1. C8H7BrO2 in P-1, no. 2, +2% biaxial strain in the (001) plane, other dimensions held: HSE06+D3(BJ) (remark: doubtful) harmonic mean of the directional hole effective masses 3.898 m₀
2. LaPdAuSn intermetallic in P6_3mc, no. 186: r2SCAN lanthanum 5d occupation number per atom 2.1, centroid of the occupied La 5d PDOS (EF = 0) -2.62 eV, lanthanum 4f occupation number per atom 0.2, centroid of the occupied La 4f PDOS (EF = 0) -2.23 eV, palladium 4d occupation number per atom 9.3, centroid of the occupied Pd 4d PDOS (EF = 0) -2.96 eV
3. HgGa4As4S in I-4, no. 82: HSE06 calculated direct gap Eg^dir 0.98 eV
4. Ti3W3Al2C4 in P3m1, +0.8% uniaxial strain along [0001]: MACE-MPA-0 (machine-learned potential) volume 12 Å3/atom
5. Pd8Sb2Te in C2/m, 121Sb Mössbauer spectrum: r2SCAN Sb isomer shift δ (vs. InSb) 1.83 mm/s, Sb Mössbauer quadrupole coupling constant e²qQ -2.14 mm/s, principal component of the electric field gradient at the antimony site 4.88 ×10²¹ V/m², EFG asymmetry parameter η at the Sb site 0.70
6. Ta2Nb3C4 (tantalum niobium carbide) in C2/m, no. 12: r2SCAN interband contribution to ε2 at 0.5 eV 55, interband contribution to ε2 at 0.75 eV 57, interband contribution to ε2 at 1 eV 41, interband contribution to ε2 at 1.25 eV 30, interband contribution to ε2 at 1.5 eV 26, interband contribution to ε2 at 2 eV 22
7. Rb2Zn3S4 (rubidium zinc sulfide) in Ibam, no. 72, electrons as charge carriers: HSE06+SOC maximum power factor divided by relaxation time at 900 K with a Seebeck coefficient magnitude of at least 100 μV/K 11 ×10¹⁰ W/(m K² s)
8. Pnma Sb2S3(100) on Fm-3m RbI(100): r2SCAN+rVV10 with HSE06 band edges barrier height for holes going from the film to the substrate 0.467 eV, barrier height for electrons going from the substrate to the film -2.35 eV
9. Ni2ZnAl intermetallic in P4/mmm, no. 123: r2SCAN ratio of absorption cross-section to particle volume for a small sphere suspended in water at wavelengths of 400 to 700 nm 28 μm²/μm³, ratio of absorption cross-section to particle volume for a small sphere suspended in water at wavelengths of 700 to 1350 nm 6.8 μm²/μm³
10. P2_1/c Ba3As14(010) on Cmc2_1 BaMgF4(010), lattice match 2: r2SCAN+rVV10 with HSE06 band edges barrier height for holes going from the film to the substrate 5.76 eV, barrier height for electrons going from the substrate to the film -1.95 eV
11. Tl2PbCu(NO2)6 in Fmmm: r2SCAN+U mean atoms-in-molecules (AIM) basin volume for Tl 28.9 Å3, mean atoms-in-molecules (AIM) basin volume for Pb 20.2 Å3, mean atoms-in-molecules (AIM) basin volume for Cu 9.9 Å3, mean atoms-in-molecules (AIM) basin volume for N 8.2 Å3, mean atoms-in-molecules (AIM) basin volume for O 14.2 Å3
12. Zr2GaSb3 in P-4m2, +2.4% shear strain between [100] and [001]: TPSS near-Fermi-level density of states (DOS, window half-width ≈ 0.2 eV) 0.373 states/eV per atom